Calculated properties

## TaBS (space group R-3m)
rVV10 results
formation energy from the elements: -0.94 eV atom⁻¹

## Li4FeN2 (space group Immm)
HSE06 hybrid DFT results
remark: doubtful: it includes the strain energy of another functional's geometry
formation energy from the elements: -0.25 eV atom⁻¹

## CuAg$_{3}$Br$_{4}$ (space group P-43m)
MS0 results
formation energy from the elements: -0.33 eV atom⁻¹

## LaZn$_{2}$Ge (space group P4/mmm)
r2SCAN meta-GGA results
formation energy from the elements: -0.30 eV atom⁻¹

## Pd$_{4}$Cu$_{5}$Sb (space group P-1)
r2SCAN meta-GGA results
formation energy from the elements: -0.17 eV atom⁻¹

## MgHgSe$_{2}$ (space group P3m1)
r2SCAN+rVV10 results
formation energy from the elements: -0.83 eV atom⁻¹

## Na$_{3}$MoO$_{4}$Cl (space group P4/nmm)
BEEF-vdW results
formation energy from the elements: -2.11 eV atom⁻¹

## In$_{3}$MoO$_{6}$ (space group P1)
r2SCAN+U results
formation energy from the elements: -1.84 eV atom⁻¹

## PtAg$_{3}$ (space group Pm-3m)
TM results
formation energy from the elements: 0.01 eV atom⁻¹

## MgHfRh4Zn2 intermetallic (space group P4/mmm)
r2SCAN meta-GGA results
formation energy from the elements: -0.72 eV atom⁻¹

## Sr$_{3}$Al$_{2}$P$_{4}$ (space group Pnnm)
r2SCAN+rVV10 results
formation energy from the elements: -1.17 eV atom⁻¹

## LaSeCl (space group Pnma)
r2SCAN meta-GGA results
formation energy from the elements: -2.56 eV atom⁻¹

## Zr$_{2}$Te$_{3}$ (space group C2/m)
r2SCAN+rVV10 results
formation energy from the elements: -1.03 eV atom⁻¹

## TlHg$_{3}$Cd$_{3}$SnAs$_{3}$Se$_{12}$ (space group R3)
r2SCAN+rVV10 results
formation energy from the elements: -0.36 eV atom⁻¹

## Ge$_{2}$SiC (space group P3m1)
DFT (PBEsol) results
formation energy from the elements: 0.44 eV atom⁻¹

## K2PoI6 (space group I4/m)
vdW-DF results
formation energy from the elements: -1.18 eV atom⁻¹

## Pt$_{8}$Ag (space group I4/mmm)
rSCAN results
remark: doubtful: it includes the strain energy of another functional's geometry
formation energy from the elements: 0.04 eV atom⁻¹

## Ag$_{3}$SnF$_{7}$ (space group Cm)
r2SCAN meta-GGA results
formation energy from the elements: -1.88 eV atom⁻¹

## Ag$_{3}$PdBr$_{2}$Cl$_{6}$ (space group C2/m)
r2SCAN meta-GGA results
formation energy from the elements: -0.53 eV atom⁻¹

## KGaGe (space group P6$_{3}$/mmc)
rSCAN results
formation energy from the elements: -0.27 eV atom⁻¹

## KCu$_{2}$AsS$_{3}$ (space group P-1)
HSE06 hybrid DFT results
formation energy from the elements: -0.57 eV atom⁻¹

## NiSe$_{4}$ (space group P1)
r2SCAN+rVV10 results
formation energy from the elements: -0.18 eV atom⁻¹

## CaPbSn$_{2}$O$_{6}$ (space group Pmm2)
DFT (PBEsol) results
formation energy from the elements: -1.83 eV atom⁻¹

## cubic perovskite KPaO$_{3}$
r2SCAN meta-GGA results
formation energy from the elements: -3.37 eV atom⁻¹

## Sc$_{5}$Co$_{4}$Ga (space group P4/mmm)
r2SCAN meta-GGA results
formation energy from the elements: -0.39 eV atom⁻¹

## Mg$_{6}$SSe$_{5}$ (space group C2/m)
SCAN+rVV10 results
formation energy from the elements: -1.48 eV atom⁻¹

## LuSnSbTe$_{4}$ (space group R3m)
optB88-vdW results
remark: doubtful: it includes the strain energy of another functional's geometry
formation energy from the elements: -0.60 eV atom⁻¹

## Ca$_{2}$AgZn (space group P4/mmm)
r2SCAN+rVV10 results
formation energy from the elements: -0.23 eV atom⁻¹

## CuAgMnSbS4 (space group I-4)
rMS-RPBEl results
formation energy from the elements: -0.19 eV atom⁻¹

## Lu2Sc2Cu4O4SeS3 (space group I4mm)
DFT (PBEsol) results
formation energy from the elements: -1.96 eV atom⁻¹

## PrRhGe$_{3}$ (space group I4mm)
r2SCAN meta-GGA results
formation energy from the elements: -0.74 eV atom⁻¹

## PdTe$_{5}$ (space group P2/m)
r2SCAN meta-GGA results
formation energy from the elements: -0.13 eV atom⁻¹